DFT results

Task: estimate the r2SCAN+rVV10 result for a-Al-Hf-O-N (cation ratio Al:Hf = 82:18, N/(N+O) = 0.48) (remark: a learned potential made the glass).
Answer: Cahill-Pohl minimum thermal conductivity at 300 K 1.3 W/(m K), Cahill-Pohl minimum thermal conductivity at high temperature 1.6 W/(m K), longitudinal speed of sound 7.21 km/s and transverse speed of sound 3.91 km/s

Task: estimate the r2SCAN+rVV10 result for a-Zr-Hf-O (cation ratio Zr:Hf = 58:42) (remark: a learned potential made the glass).
Answer: Cahill-Pohl minimum thermal conductivity at 300 K 0.99 W/(m K), Cahill-Pohl minimum thermal conductivity at high temperature 1.1 W/(m K), longitudinal speed of sound 5.33 km/s and transverse speed of sound 2.72 km/s

Task: estimate the r2SCAN+rVV10 result for a-Al-Si-O-N (cation ratio Al:Si = 72:28, N/(N+O) = 0.4) (remark: a learned potential made the glass).
Answer: Cahill-Pohl minimum thermal conductivity at 300 K 1.5 W/(m K), Cahill-Pohl minimum thermal conductivity at high temperature 2.1 W/(m K), longitudinal speed of sound 8.82 km/s and transverse speed of sound 4.93 km/s

Q: What does r2SCAN+rVV10 give for a-La0.41Si0.4Zr0.19Ox (remark: a learned potential made the glass)?
A: The Cahill-Pohl minimum thermal conductivity at 300 K is 0.89 W/(m K), the Cahill-Pohl minimum thermal conductivity at high temperature is 0.99 W/(m K), the longitudinal speed of sound is 5.10 km/s and the transverse speed of sound is 2.65 km/s.